Computed values

With r²SCAN+rVV10, we obtain for C2H12Br4HgN6 (C2/c) a mean Bader basin volume (Hg) of 26.7 Å³, a mean Bader basin volume (C) of 4.3 Å³, a mean Bader basin volume (N) of 16.2 Å³, a mean Bader basin volume (H) of 3.3 Å³ and a mean Bader basin volume (Br) of 39.7 Å³.

With r²SCAN, we obtain for Y2AuSn3 (Fmmm) a mean Bader basin volume (Y) of 18.0 Å³, a mean Bader basin volume (Au) of 28.8 Å³ and a mean Bader basin volume (Sn) of 29.7 Å³.

With r²SCAN+rVV10, we obtain for C9H14N4O4 (P21, no. 4) a mean Bader basin volume (C) of 6.9 Å³, a mean Bader basin volume (H) of 4.9 Å³, a mean Bader basin volume (O) of 15.7 Å³ and a mean Bader basin volume (N) of 14.1 Å³.

Calculations on AgScI4 (P2/m, no. 10) with r²SCAN+rVV10 yield a mean Bader basin volume (Ag) of 20.5 Å³, a mean Bader basin volume (Sc) of 11.5 Å³ and a mean Bader basin volume (I) of 44.2 Å³.

Calculations on K3YbSi2O7 (P63/mcm, no. 193) with r²SCAN yield a mean Bader basin volume (K) of 19.3 Å³, a mean Bader basin volume (Yb) of 12.5 Å³, a mean Bader basin volume (Si) of 2.8 Å³ and a mean Bader basin volume (O) of 16.8 Å³.

Calculations on Zr3NbFe4 (P4/mmm, no. 123) with r²SCAN yield a mean Bader basin volume (Zr) of 14.3 Å³, a mean Bader basin volume (Nb) of 15.1 Å³ and a mean Bader basin volume (Fe) of 17.0 Å³.

With r²SCAN+rVV10, we obtain for CaInP (P4/nmm, no. 129) a mean Bader basin volume (Ca) of 14.2 Å³, a mean Bader basin volume (In) of 28.3 Å³ and a mean Bader basin volume (P) of 33.7 Å³.

With r²SCAN, we obtain for Sc4Zr2Sn3N3 (C2/c, no. 15) a mean Bader basin volume (Sc) of 10.7 Å³, a mean Bader basin volume (Zr) of 14.8 Å³, a mean Bader basin volume (Sn) of 29.9 Å³ and a mean Bader basin volume (N) of 14.2 Å³.

With r²SCAN, we obtain for CaMn4S8 (R-3m, no. 166) a mean Bader basin volume (Ca) of 11.9 Å³, a mean Bader basin volume (Mn) of 9.9 Å³ and a mean Bader basin volume (S) of 26.7 Å³.

With r²SCAN+rVV10, we obtain for GdBiO2I2 (P4mm, no. 99) a mean Bader basin volume (Gd) of 15.9 Å³, a mean Bader basin volume (Bi) of 19.3 Å³, a mean Bader basin volume (O) of 12.6 Å³ and a mean Bader basin volume (I) of 42.6 Å³.

With r²SCAN, we obtain for Y3In4 (R-3, no. 148) a mean Bader basin volume (Y) of 18.2 Å³ and a mean Bader basin volume (In) of 32.2 Å³.

With r²SCAN, we obtain for TlHIF7 (P-1, no. 2) a mean Bader basin volume (Tl) of 29.8 Å³, a mean Bader basin volume (H) of 0.9 Å³, a mean Bader basin volume (I) of 12.4 Å³ and a mean Bader basin volume (F) of 15.5 Å³.

With r²SCAN, we obtain for Ca2InAlS5 (Cmc21, no. 36) a mean Bader basin volume (Ca) of 13.9 Å³, a mean Bader basin volume (In) of 15.0 Å³, a mean Bader basin volume (Al) of 5.0 Å³ and a mean Bader basin volume (S) of 29.3 Å³.

Calculations on Y8GeTe4Se3 (R-3m) with r²SCAN+rVV10 yield a mean Bader basin volume (Y) of 16.7 Å³, a mean Bader basin volume (Ge) of 34.6 Å³, a mean Bader basin volume (Te) of 40.1 Å³ and a mean Bader basin volume (Se) of 32.1 Å³.

With r²SCAN, we obtain for Y3Pd7As4 (C2/m, no. 12) a mean Bader basin volume (Y) of 14.8 Å³, a mean Bader basin volume (Pd) of 18.1 Å³ and a mean Bader basin volume (As) of 19.4 Å³.

Calculations on Cs2Rb3NpO6 (C2/m) with r²SCAN yield a mean Bader basin volume (Cs) of 33.9 Å³, a mean Bader basin volume (Rb) of 27.6 Å³, a mean Bader basin volume (Np) of 13.4 Å³ and a mean Bader basin volume (O) of 17.0 Å³.

Calculations on La3SiN (Pnma, no. 62) with r²SCAN+rVV10 yield a mean Bader basin volume (La) of 24.4 Å³, a mean Bader basin volume (Si) of 36.6 Å³ and a mean Bader basin volume (N) of 14.9 Å³.

Calculations on Hf2TaPd (P4/mmm, no. 123) with r²SCAN yield a mean Bader basin volume (Hf) of 15.6 Å³, a mean Bader basin volume (Ta) of 22.6 Å³ and a mean Bader basin volume (Pd) of 21.9 Å³.

With r²SCAN+rVV10, we obtain for C15H6F3NO6S (P-1, no. 2) a mean Bader basin volume (C) of 9.0 Å³, a mean Bader basin volume (H) of 5.2 Å³, a mean Bader basin volume (O) of 16.0 Å³, a mean Bader basin volume (N) of 20.9 Å³, a mean Bader basin volume (S) of 5.3 Å³ and a mean Bader basin volume (F) of 15.3 Å³.

With r²SCAN, we obtain for YPt3Sn (I4mm, no. 107) a mean Bader basin volume (Y) of 15.3 Å³, a mean Bader basin volume (Pt) of 21.6 Å³ and a mean Bader basin volume (Sn) of 20.8 Å³.

Calculations on Li3US4 (I4/mmm, no. 139) with r²SCAN yield a mean Bader basin volume (Li) of 3.7 Å³, a mean Bader basin volume (U) of 18.1 Å³ and a mean Bader basin volume (S) of 30.1 Å³.

Calculations on LaNiAs2 (P4/nmm, no. 129) with r²SCAN yield a mean Bader basin volume (La) of 21.6 Å³, a mean Bader basin volume (Ni) of 12.7 Å³ and a mean Bader basin volume (As) of 23.8 Å³.

Calculations on Ce3Tl (Pm-3m, no. 221) with r²SCAN yield a mean Bader basin volume (Ce) of 27.0 Å³ and a mean Bader basin volume (Tl) of 37.1 Å³.

Calculations on Ni2Pd5Au2 (P-1, no. 2) with r²SCAN yield a mean Bader basin volume (Ni) of 11.2 Å³, a mean Bader basin volume (Pd) of 15.2 Å³ and a mean Bader basin volume (Au) of 17.3 Å³.

With r²SCAN+U, we obtain for Ca2LaUO6 (Pc, no. 7) a mean Bader basin volume (Ca) of 12.1 Å³, a mean Bader basin volume (La) of 18.8 Å³, a mean Bader basin volume (U) of 15.1 Å³ and a mean Bader basin volume (O) of 15.2 Å³.

With r²SCAN, we obtain for Zr2CuAl3 (P63/mmc, no. 194) a mean Bader basin volume (Zr) of 16.9 Å³, a mean Bader basin volume (Cu) of 20.1 Å³ and a mean Bader basin volume (Al) of 15.8 Å³.

Calculations on La2Pd5Zn (I4mm, no. 107) with r²SCAN yield a mean Bader basin volume (La) of 20.4 Å³, a mean Bader basin volume (Pd) of 21.0 Å³ and a mean Bader basin volume (Zn) of 15.7 Å³.

Calculations on antifluorite K2O (Fm-3m, no. 225) with r²SCAN yield a mean Bader basin volume (K) of 20.8 Å³ and a mean Bader basin volume (O) of 22.5 Å³.

Calculations on GaTiSe3 (Pnma, no. 62) with r²SCAN+rVV10 yield a mean Bader basin volume (Ga) of 14.2 Å³, a mean Bader basin volume (Ti) of 10.5 Å³ and a mean Bader basin volume (Se) of 31.9 Å³.

Calculations on K3La2ThS6 (C2/m, no. 12) with r²SCAN+rVV10 yield a mean Bader basin volume (K) of 21.0 Å³, a mean Bader basin volume (La) of 21.9 Å³, a mean Bader basin volume (Th) of 22.2 Å³ and a mean Bader basin volume (S) of 34.3 Å³.

With r²SCAN, we obtain for wollastonite-type CaGeO3 a mean Bader basin volume (Ca) of 12.3 Å³, a mean Bader basin volume (Ge) of 8.3 Å³ and a mean Bader basin volume (O) of 17.2 Å³.

Calculations on Sr3GeSe4 (Pmn21, no. 31) with r²SCAN+rVV10 yield a mean Bader basin volume (Sr) of 19.5 Å³, a mean Bader basin volume (Ge) of 22.7 Å³ and a mean Bader basin volume (Se) of 38.5 Å³.